First-principles data

crystal  space group  theory  result
Ge2Ga2Se5  P-3m1  rev-vdW-DF2  unit cell volume 198.5 Å³; number of atoms in the cell 9
NiAs-type niobium monosulfide  P63/mmc  PET-MAD-S 1.6 (machine-learned potential)  cell volume V (4 atoms) 62.66 Å³; volume per atom 15.66 Å³
Ta3Mg  P4/mmm  HISS  volume of the conventional unit cell (Z = 1) 74.46 Å³; volume per atom 18.61 Å³
Ti4CN3  I4/mmm  r²SCAN  cell volume V (16 atoms) 154.2 Å³
InN (indium nitride)  R3m  r²SCAN  unit cell volume (hexagonal axes, 30 atoms) 468.3 Å³
Rb2Tl2Cl5  Ima2  r2SCAN+rVV10  unit cell volume 1274 Å³; number of formula units Z 4; volume per atom 35.40 Å³
VTaP2  P-3m1  r2SCAN+SOC  unit cell volume 58.21 Å³; number of atoms in the cell 4
Fe6Mn3PdNi2  P4/mmm  SevenNet-0 (machine-learned potential)  unit cell volume 135.1 Å³; number of formula units Z 1
CdSb2  I4122  SG4  cell volume V (12 atoms) 362.8 Å³
BaHgO2  R-3m  MACE-MPA-0 (machine-learned potential)  unit cell volume (hexagonal axes) 297.8 Å³; number of atoms in the cell 12
Sr2SbI  R-3m  r2SCAN+rVV10  volume of the unit cell (hexagonal axes) 471.5 Å³; number of formula units Z 3
HfO2  Pca21  r²SCAN  cell volume (12 atoms) 133.5 Å³; volume per atom 11.13 Å³
CsVTe2  I-4m2  PBE  cell volume (Z = 2) 306.6 Å³
SnAu2Sb  Pm  r²SCAN  unit cell volume 89.97 Å³; number of formula units Z 1
YFe2B2  I4/mmm  PBE  unit cell volume (Z = 2) 122.8 Å³
Ti7NiC5  Cmcm  r²SCAN  conventional cell volume 590.2 Å³; number of formula units Z 4; volume per atom 11.35 Å³
inverse spinel magnesium indium sulfide  Imma  HSE06  volume of the conventional unit cell (Z = 4) 619.9 Å³
fcc silver  -  optB88-vdW  volume of the unit cell 72.97 Å³; number of atoms in the cell 4
Ba2SmInSe5  Cmc21  vdW-DF3-opt2  cell volume (Z = 4) 1073 Å³
HgPuI2  R3m  r2SCAN+rVV10  unit cell volume (hexagonal axes, Z = 3) 450.2 Å³; volume per atom 37.52 Å³
Na2La2SSe3  P3m1  vdW-DF-cx  conventional cell volume 224.7 Å³; number of atoms in the cell 8
TaSi2  Cmcm  MACE-MPA-0 (machine-learned potential)  volume of the unit cell (Z = 4) 174.4 Å³
NaNbO2  P-6m2  r²SCAN  conventional cell volume 43.80 Å³; number of atoms in the cell 4
Mg30CoVO32  P4/mmm  r2SCAN+U  cell volume V (64 atoms) 597.8 Å³